First-principles data

PbSnNb<sub>2</sub>O<sub>6</sub> (P4/mmm) by DFT (LDA) -> volume of the unit cell (10 atoms) 129.1 Å³, volume per atom 12.91 Å³
LiFeGe<sub>2</sub>O<sub>6</sub> (C2/c) by r2SCAN+U -> unit cell volume (Z = 4) 436.0 Å³, volume per atom 10.90 Å³